Calculated properties

We ran DFT-r2SCAN on tetragonal ScRhAuSn in I-4m2, no. 119 (remark: doubtful) and found that its lattice parameter c is 7.280 angstrom. When Ga2Al3B3As8 in P-6m2 is calculated with r²SCAN+D3(BJ) (remark: doubtful: two programs disagree under rev-vdW-DF2), the lattice parameter c is 29.70 angstrom. We ran DFT-HSE06 on tetragonal Na2LiTaS4 in P-42m, no. 111 (+1% uniaxial strain parallel to [100]) and found that its lattice parameter c is 6.108 angstrom, its crystallographic density Dx is 2.045 g/cm³, its average distance from each atom to its closest neighbor is 2.450 angstrom, its shortest Li nearest-neighbour distance is 2.505 angstrom, its maximum first-shell bond length around lithium is 2.505 angstrom and its average transverse strain is -0.068 %.